the P4/nmm NdSF(001)/P-43m Cu3VSe4(100) interface was studied in r²SCAN+rVV10 with HSE06 band edges (remark: 4f levels left out), where its valence-band offset (NdSF minus Cu3VSe4) equals -1.19 eV and its conduction-band offset (NdSF minus Cu3VSe4) equals -0.84 eV. R-3m Sb2Te3(0001) on I4/mcm RbN3(100) was studied in r²SCAN+rVV10 with HSE06 band edges, where its valence-band offset (Sb2Te3 minus RbN3) equals 1.60 eV and its conduction-band offset (Sb2Te3 minus RbN3) equals -3.75 eV. Within r²SCAN+rVV10 with HSE06 band edges, the P42/mnm MnO2(101)/P63/mmc BN(0001) interface is found to have a valence-band offset (MnO2 minus BN) of -0.95 eV and a conduction-band offset (MnO2 minus BN) of -4.70 eV. Within r²SCAN+rVV10, the F-43m BeTe(100)/I-42d ZnSiAs2(100) interface, coincidence cell 4 (remark: not checked against measurements) is found to have a valence-band offset (BeTe minus ZnSiAs2) of 0.26 eV and a conduction-band offset (BeTe minus ZnSiAs2) of 0.97 eV. Within r²SCAN+rVV10 with HSE06 band edges, Ibam SiSe2(100) on Pnma InSbS3(001) is found to have a valence-band offset (SiSe2 minus InSbS3) of 0.164 eV and a conduction-band offset (SiSe2 minus InSbS3) of 0.668 eV. Within r²SCAN+rVV10 with HSE06 band edges, the Amm2 BaTiO3(100)/Fd-3m ZnGa2O4(100) interface is found to have a valence-band offset (BaTiO3 minus ZnGa2O4) of 1.77 eV and a conduction-band offset (BaTiO3 minus ZnGa2O4) of 0.87 eV. Within r²SCAN+rVV10 with HSE06 band edges, the P63/mmc CuAlO2(10-10)/I-4 Cu2ZnSnS4(100) interface is found to have a valence-band offset (CuAlO2 minus Cu2ZnSnS4) of -0.216 eV and a conduction-band offset (CuAlO2 minus Cu2ZnSnS4) of 1.96 eV. the R-3m KLaS2(10-14)/P63/mmc MoTe2(0001) interface was studied in r²SCAN+rVV10 with HSE06 band edges, where its valence-band offset (KLaS2 minus MoTe2) equals -0.395 eV and its conduction-band offset (KLaS2 minus MoTe2) equals 1.84 eV. the R-3c Al2O3(01-12)/Fm-3m KCl(100) interface was studied in r²SCAN+rVV10 with HSE06 band edges, where its valence-band offset (Al2O3 minus KCl) equals 0.455 eV and its conduction-band offset (Al2O3 minus KCl) equals 2.06 eV. Within r²SCAN+rVV10 with HSE06 band edges, the P-4m2 InGaSb2(100) [zincblende (110)]/I-42d AgInS2(101) interface is found to have a valence-band offset (InGaSb2 minus AgInS2) of 1.18 eV and a conduction-band offset (InGaSb2 minus AgInS2) of -0.16 eV. the Pm-3m Mg3NF3(100)/Pn-3m Cu2O(110) interface was studied in r²SCAN+rVV10 with HSE06 band edges, where its valence-band offset (Mg3NF3 minus Cu2O) equals -1.32 eV and its conduction-band offset (Mg3NF3 minus Cu2O) equals 2.21 eV. Within r²SCAN+rVV10 with HSE06 band edges, the P31c Ge3N4(10-10)/Pm-3m CsPbF3(110) interface is found to have a valence-band offset (Ge3N4 minus CsPbF3) of -0.62 eV.